Task: estimate the r2SCAN meta-GGA result for the (100) surface of CoNi5 in P4/mmm (ending in half a plane of CoNi2 over 3 Ni).
Answer: γ_surf 2.57 J m-2

Q: What does r2SCAN meta-GGA give for the (001) surface of ScIrO4 in P21/c?
A: The γ_surf is 1.33 J m-2.

Q: What does r2SCAN+D3(BJ)-ATM+SOC give for the (100) surface of Zr3Nb2N5 in C2/m (18.4 Å film) (remark: doubtful: it includes the strain energy of another functional's geometry)?
A: The γ_surf is 2.76 J m-2.

Q: What does r2SCAN meta-GGA give for the (001) surface plane of boron oxyfluoride (BOF) in Pbca?
A: The γ_surf is 0.03 J m-2.

Task: estimate the r2SCAN+rVV10 result for the (100) surface of Ga4Sb3As in P-43m (ending in half a plane of SbAs over 2 Ga).
Answer: γ_surf 0.93 J m-2